DFT results

Formula & Symmetry & Theory & Remark & Result \\
\hline
CoAg$_{4}$Ni$_{3}$ & Pm, monoclinic & PBEsol & doubtful & magnetic moment 0.00 μB per formula unit \\
RuCu$_{2}$ & Fm$\bar{3}$m, cubic & r2SCAN+rVV10 & another spin order may be lower & total magnetic moment per formula unit 1.93 μB \\
rutile chromium dioxide & - & HSE06+D3 & - & total spin moment per formula unit 2.00 μB \\
TiWCo$_{4}$ & F$\bar{4}$3m, cubic & r2SCAN & - & total spin moment 6.62 μB per formula unit \\